First-principles data

crystal & space group & functional & result \\
\hline
Bi$_{4}$GeSe$_{7}$ & P-3m1 & HSE06+SOC & intrinsic σ/τ at room temperature 0.0065 ×10¹⁸ per Ω m s; intrinsic σ/τ at 600 K 0.19 ×10¹⁸ per Ω m s; intrinsic σ/τ at 900 K 0.84 ×10¹⁸ per Ω m s \\
NaGaHfBr6 & P-31c & r2SCAN+rVV10 & unsigned quadrupole coupling constant (QCC) of Ga 0.699 MHz; highest Ga NQR frequency 0.349 MHz; Hf-site V$_{zz}$ -0.40 ×10²¹ V/m²; asymmetry parameter of the electric field gradient at Hf 0.00; unsigned quadrupole coupling constant (QCC) of Hf 32.6 MHz; highest Hf NQR frequency 6.99 MHz \\